Simulation summary

formula, space group, theory, result
GeInLa, Cmcm, r2SCAN, absolute value of eQV_zz/h at the indium nucleus 222 MHz; highest-frequency In NQR line 36.6 MHz; EFG V_zz (Ge) 9.12 ×10²¹ V/m²; Ge-site field-gradient asymmetry parameter 0.74; absolute value of eQV_zz/h at the germanium nucleus 43.2 MHz; highest-frequency Ge NQR line 6.87 MHz
BiPo2Rb, R-3m, r2SCAN+rVV10, absolute value of eQV_zz/h at the bismuth nucleus 2.24 MHz; highest-frequency Bi NQR line 0.374 MHz; EFG V_zz (Po) -12.0 ×10²¹ V/m²; Po-site field-gradient asymmetry parameter 0.00
Cs2FHO, P21/m, r2SCAN, absolute value of eQV_zz/h at the hydrogen nucleus 0.338 MHz; highest-frequency H NQR line 0.255 MHz; EFG V_zz (F) 0.51 ×10²¹ V/m²; F-site field-gradient asymmetry parameter 0.22